Q: What does r²SCAN give for tetragonal Gd2ReO5 in I4/m?
A: The electron mass (in the ab plane) is 1.9 m_e and the electron mass (along c) is 1.3 m_e.

Q: What does HSE06 give for cubic La6Al2O in Fm-3m (+1.5% uniaxial strain along [110], other dimensions held) (remark: without LO-TO splitting)?
A: The top optical phonon is 301 cm⁻¹.